Calculated properties

Within DFT (r2SCAN), GaMg3Sr2 (R-3m) is found to have a formation energy of -0.19 eV per atom.
SnZrSc6 (P4/mmm) was studied in DFT (r2SCAN), where its formation energy equals -0.16 eV per atom.
Within revTPSS, L21 InTiPd2 is found to have a formation energy of -0.62 eV per atom.
Co2NdB2 (P21/c) was studied in DFT (r2SCAN), where its formation energy equals -0.40 eV per atom.
Within hybrid DFT (HSE06), TiO2 (P-3m1) is found to have a formation energy of -3.05 eV per atom. Experimentally, TiO2 (rutile, P42/mnm) has a formation enthalpy of -944.6 kJ/mol, or -3.2633 eV/atom (298 K).
Within r2SCAN+rVV10, CsAg2PS4 (I222) is found to have a formation energy of -0.58 eV per atom.
BaFeSi4O10 (P4/ncc) was studied in DFT (PBE), where its formation energy equals -2.61 eV per atom.
AlZnFe2 (Cmmm) was studied in DFT (r2SCAN), where its formation energy equals -0.12 eV per atom.
In4Pd2La (Pnma) was studied in DFT (r2SCAN), where its formation energy equals -0.69 eV per atom.
Y3Mg3Au2Al (P-62m) was studied in DFT (r2SCAN), where its formation energy equals -0.58 eV per atom.
Within r2SCAN+rVV10, AcAg2NaCl6 (R3) is found to have a formation energy of -1.80 eV per atom.
Within MACE-MPA-0 (machine-learned potential), Cu2Mg2Cd (I4/mmm) is found to have a formation energy of 0.15 eV per atom.
Zr5H8 (I4/m) was studied in DFT (r2SCAN), where its formation energy equals -0.58 eV per atom.
Within DFT (r2SCAN), Rh4Ca2Sb3As (P-4m2) is found to have a formation energy of -0.75 eV per atom.
Within DFT (r2SCAN), Sc2CaTe4 (Pnma) is found to have a formation energy of -1.55 eV per atom.
InCo4S8 (F-43m) was studied in DFT (r2SCAN), where its formation energy equals -0.47 eV per atom.